Computed values

[r²SCAN] Cs4Pa3O10 (space group I4/mmm, no. 139), at 300 K (remark: metallic, and in good metals electrons carry most of the heat; the lattice part leaves out scattering by electrons, so may be too high): lattice thermal conductivity along the a axis = 4.3 W/m·K, lattice thermal conductivity along the b axis = 4.3 W/m·K, lattice thermal conductivity κl in the c direction = 0.93 W/m·K
[r²SCAN] Ca3Au7Si4 (space group Imm2): interband imaginary permittivity ε″ at 0.5 eV = 44, interband imaginary permittivity ε″ at 0.75 eV = 34, interband imaginary permittivity ε″ at 1 eV = 34, interband imaginary permittivity ε″ at 1.25 eV = 22, interband imaginary permittivity ε″ at 1.5 eV = 19, interband imaginary permittivity ε″ at 2 eV = 20
[rVV10] C14H14Cl2N2OCd (space group P-1): formation enthalpy = -0.25 eV atom⁻¹
[r²SCAN] BiHgF5 (space group C2/c): first-neighbor distance r(Bi–F) = 2.21 Å, first-neighbor distance r(Hg–F) = 2.23 Å
[r²SCAN] Ti3P-type Ta3Ge, at 600 K (remark: metallic, and in good metals electrons carry most of the heat; the lattice part leaves out scattering by electrons, so may be too high): lattice thermal conductivity κL of an individual 100 nm crystallite along the a axis = 2.3 W/m·K, lattice thermal conductivity κL of an individual 100 nm crystallite along the b axis = 2.3 W/m·K, lattice thermal conductivity along the c axis within a single 100 nm grain = 3.0 W/m·K
[r²SCAN] film of PtSn4 on 3C-SiC(110): interfacial energy σ = 1.90 J/m²
[r²SCAN] MgHf2P3 (space group P-3m1, no. 164): atomic volume = 18.4 Å^3/atom
[r²SCAN] Sm2CdGe2 (space group P4/mbm, no. 127): bulk modulus B0 = 77 GPa
[r2SCAN+rVV10] RbC4O3SF9 (space group P21/c, no. 14): Rb 4p PDOS per atom integrated over occupied states = 6.0, centre of gravity of the occupied Rb 4p states with respect to the top of the valence band = -8.04 eV, C 2p PDOS per atom integrated over occupied states = 1.7, centre of gravity of the occupied C 2p states with respect to the top of the valence band = -7.65 eV, O 2p PDOS per atom integrated over occupied states = 4.9, centre of gravity of the occupied O 2p states with respect to the top of the valence band = -2.50 eV
[r2SCAN+rVV10] indium bismuthide (InBi) (space group Fm-3m, no. 225), (1 0 0) surface: work function Φ = 4.29 eV
[r²SCAN] Mg5CrS6 (space group C2/m, no. 12): electron effective mass m* = 5.60 m_e
[HSE06+D3(BJ)] C6H9GaF3NO (space group P21/c, no. 14) (remark: doubtful): harmonic average of the effective mass of holes over crystal directions = 4.262 m_e
[r²SCAN] Hf2ZrNi4Sb4 (space group I-42m, no. 121): no = 4.210, index of refraction for c-polarized light = 4.156
[r²SCAN] W5Cr (space group Cmmm, no. 65): interband imaginary permittivity ε″ at 0.5 eV = 99, interband imaginary permittivity ε″ at 0.75 eV = 57, interband imaginary permittivity ε″ at 1 eV = 33, interband imaginary permittivity ε″ at 1.25 eV = 28, interband imaginary permittivity ε″ at 1.5 eV = 29, interband imaginary permittivity ε″ at 2 eV = 24
[r2SCAN+rVV10] C10H12CoNO7P (space group P-1, no. 2): E above hull = 170 meV atom⁻¹, crystal binding energy relative to isolated atoms = 4.95 eV atom⁻¹, ρ = 2.04 g/cm3
[r²SCAN] Ni3P2 (space group P-4m2, no. 115): formation enthalpy = -0.40 eV atom⁻¹
[r2SCAN+rVV10] MgSc3Ru2 (space group P4/mmm, no. 123), Pt dopant on a Ru site, 1 in 8: substitution energy E_sub = -1.55 eV
[r²SCAN] Y3Sb2Se (space group P-3m1, no. 164): density of states within about 0.2 eV of the Fermi energy = 0.288 states/eV per atom, directionally averaged bare plasma frequency = 3.618 eV, basal-plane Drude plasma energy ħω_p = 3.874 eV, intraband plasma frequency ωp (E ∥ c) = 3.042 eV, direction-averaged resistivity scaling figure of merit (ρ0λ) = 26.92 10⁻¹⁶ Ω m², basal-plane ρλ = 23.69 10⁻¹⁶ Ω m²
[r2SCAN+U] SrBiCr2O6 (space group P1, no. 1): single-crystal elastic constant C11 = 263 GPa, single-crystal elastic constant C12 = 83.7 GPa, single-crystal elastic constant C13 = 77.8 GPa, single-crystal elastic constant C22 = 274 GPa, single-crystal elastic constant C23 = 90.6 GPa, single-crystal elastic constant C33 = 254 GPa
[r2SCAN+rVV10] C30H30N2O16Tm2 (space group P-1, no. 2) (remark: 4f levels left out): E above hull = 147 meV atom⁻¹, ρ = 2.19 g/cm3
[r2SCAN+rVV10, against HSE06's band edges] K2SnSe2 (space group P21/c, no. 14), Na dopant on a Sn site: defect acceptor level above the valence band edge = 0.82 eV, depth ΔE of the deepest defect level from the closer of Ec and Ev = 0.82 eV
[r²SCAN] La2AuGa7 (space group P4mm, no. 99): interband imaginary permittivity ε″ at 0.5 eV = 84, interband imaginary permittivity ε″ at 0.75 eV = 60, interband imaginary permittivity ε″ at 1 eV = 49, interband imaginary permittivity ε″ at 1.25 eV = 36, interband imaginary permittivity ε″ at 1.5 eV = 33, interband imaginary permittivity ε″ at 2 eV = 26
[r²SCAN] 4H-silicon carbide, P dopant on a C site adjacent to a vanadium dopant on a Si site: ε(+1/+2) − Ev = 0.54 eV, ε(0/+1) − Ev = 1.26 eV
[r²SCAN] Ca3In2Al (space group Cmmm, no. 65): single-crystal elastic constant C44 = 43.5 GPa, single-crystal elastic constant C55 = 43.7 GPa, single-crystal elastic constant C66 = 8.9 GPa